Calculated properties

compound; symmetry; case; theory; remark; result
Rb2ZrF6; P-3m1; hole carriers; HSE06 + SOC; The holes are so heavy that they may hop rather than move in bands, which the calculation assumes; "Seebeck coefficient at 600 K (doping 1e+18 per cm³) 914 μV/K; Seebeck coefficient at 600 K (doping 1e+19 per cm³) 716 μV/K; Seebeck coefficient at 600 K (doping 1e+20 per cm³) 518 μV/K; Seebeck coefficient at 600 K (doping 1e+21 per cm³) 320 μV/K"
YTiO3F; C2/m; conduction-band electrons; r²SCAN + SOC; The electrons are so heavy that they may hop rather than move in bands, which the calculation assumes; "Seebeck coefficient at 600 K (doping 1e+18 per cm³) -779 μV/K; Seebeck coefficient at 600 K (doping 1e+19 per cm³) -580 μV/K; Seebeck coefficient at 600 K (doping 1e+20 per cm³) -381 μV/K; Seebeck coefficient at 600 K (doping 1e+21 per cm³) -177 μV/K"
K2GeSe3; P-1; holes; r²SCAN + SOC; -; "Seebeck coefficient at 600 K (doping 1e+18 per cm³) 763 μV/K; Seebeck coefficient at 600 K (doping 1e+19 per cm³) 565 μV/K; Seebeck coefficient at 600 K (doping 1e+20 per cm³) 367 μV/K; Seebeck coefficient at 600 K (doping 1e+21 per cm³) 170 μV/K"
TbRhSi3; I4mm; electrons; r²SCAN + SOC; The undoped crystal's own electrons and holes change the coefficient by 10 μV/K or more up to 10²¹ per cm³ at 300 K, up to 10²¹ at 600 K and up to 10²¹ at 900 K, and the second set's often at heavier doping and lower temperature too. Those values, of which some even have their sign reversed, hang on the overlap, and on giving electrons and holes the same relaxation time. In the DFT code and without spin-orbit coupling, HSE06 gives these bands no gap; "Seebeck coefficient at 600 K (doping 1e+18 per cm³) 5 μV/K; Seebeck coefficient at 600 K (doping 1e+19 per cm³) 5 μV/K; Seebeck coefficient at 600 K (doping 1e+20 per cm³) 5 μV/K; Seebeck coefficient at 600 K (doping 1e+21 per cm³) 4 μV/K"
LaScTeO6; P-31c; electrons; r²SCAN + SOC; -; "Seebeck coefficient at 600 K (doping 1e+18 per cm³) -700 μV/K; Seebeck coefficient at 600 K (doping 1e+19 per cm³) -503 μV/K; Seebeck coefficient at 600 K (doping 1e+20 per cm³) -314 μV/K; Seebeck coefficient at 600 K (doping 1e+21 per cm³) -160 μV/K"
HgCd2Se2S; Cmc2_1; conduction-band electrons; HSE06 + SOC; -; "Seebeck coefficient at 600 K (doping 1e+18 per cm³) -296 μV/K; Seebeck coefficient at 600 K (doping 1e+19 per cm³) -126 μV/K"
WO3; Pbcm; conduction-band electrons; HSE06 + SOC; -; "Seebeck coefficient at 600 K (doping 1e+18 per cm³) -596 μV/K; Seebeck coefficient at 600 K (doping 1e+19 per cm³) -398 μV/K; Seebeck coefficient at 600 K (doping 1e+20 per cm³) -205 μV/K; Seebeck coefficient at 600 K (doping 1e+21 per cm³) -45 μV/K"
Sr3SiO5; I4/mcm; conduction-band electrons; r²SCAN + SOC; -; "Seebeck coefficient at 600 K (doping 1e+18 per cm³) -592 μV/K; Seebeck coefficient at 600 K (doping 1e+19 per cm³) -398 μV/K; Seebeck coefficient at 600 K (doping 1e+20 per cm³) -232 μV/K; Seebeck coefficient at 600 K (doping 1e+21 per cm³) -109 μV/K"
AgIn3As2S2; P-4m2; conduction-band electrons; r²SCAN + SOC; The undoped crystal's own electrons and holes change the coefficient by 10 μV/K or more up to 10¹⁸ per cm³ at 600 K and up to 10¹⁹ at 900 K, and the second set's often at heavier doping and lower temperature too. Those values hang on the gap, and on giving electrons and holes the same relaxation time. r2SCAN usually makes a gap too narrow; "Seebeck coefficient at 600 K (doping 1e+18 per cm³) -152 μV/K; Seebeck coefficient at 600 K (doping 1e+19 per cm³) -94 μV/K"
NO3Br; P212121; electrons; HSE06 + SOC; -; "Seebeck coefficient at 600 K (doping 1e+18 per cm³) -736 μV/K; Seebeck coefficient at 600 K (doping 1e+19 per cm³) -538 μV/K; Seebeck coefficient at 600 K (doping 1e+20 per cm³) -342 μV/K; Seebeck coefficient at 600 K (doping 1e+21 per cm³) -159 μV/K"
CoAuSe2; R-3m; hole carriers; HSE06 + SOC; -; "Seebeck coefficient at 600 K (doping 1e+18 per cm³) 53 μV/K; Seebeck coefficient at 600 K (doping 1e+19 per cm³) 248 μV/K; Seebeck coefficient at 600 K (doping 1e+20 per cm³) 112 μV/K"
Ba5Bi2OSe; P4/mmm; holes; HSE06 + SOC; -; "Seebeck coefficient at 600 K (doping 1e+18 per cm³) 388 μV/K; Seebeck coefficient at 600 K (doping 1e+19 per cm³) 215 μV/K; Seebeck coefficient at 600 K (doping 1e+20 per cm³) 59 μV/K"
Sr2GaNbO6; I4/m; holes; r²SCAN + SOC; -; "Seebeck coefficient at 600 K (doping 1e+18 per cm³) 802 μV/K; Seebeck coefficient at 600 K (doping 1e+19 per cm³) 604 μV/K; Seebeck coefficient at 600 K (doping 1e+20 per cm³) 406 μV/K; Seebeck coefficient at 600 K (doping 1e+21 per cm³) 212 μV/K"
Sb2Se3; R-3c; conduction-band electrons; HSE06 + SOC; -; "Seebeck coefficient at 600 K (doping 1e+18 per cm³) -126 μV/K; Seebeck coefficient at 600 K (doping 1e+19 per cm³) -374 μV/K; Seebeck coefficient at 600 K (doping 1e+20 per cm³) -227 μV/K; Seebeck coefficient at 600 K (doping 1e+21 per cm³) -79 μV/K"
BaSrNF; R3m; electrons; HSE06 + SOC; -; "Seebeck coefficient at 600 K (doping 1e+18 per cm³) -534 μV/K; Seebeck coefficient at 600 K (doping 1e+19 per cm³) -344 μV/K; Seebeck coefficient at 600 K (doping 1e+20 per cm³) -201 μV/K; Seebeck coefficient at 600 K (doping 1e+21 per cm³) -98 μV/K"
Sr4P2Te; Fd-3m; hole carriers; HSE06 + SOC; -; "Seebeck coefficient at 600 K (doping 1e+18 per cm³) 760 μV/K; Seebeck coefficient at 600 K (doping 1e+19 per cm³) 562 μV/K; Seebeck coefficient at 600 K (doping 1e+20 per cm³) 363 μV/K; Seebeck coefficient at 600 K (doping 1e+21 per cm³) 164 μV/K"